## LaGaSi (space group I41md)
DFT-r2SCAN results
real dielectric function ε_1(633 nm): 0.00
imaginary part of the dielectric function at 633 nm: 16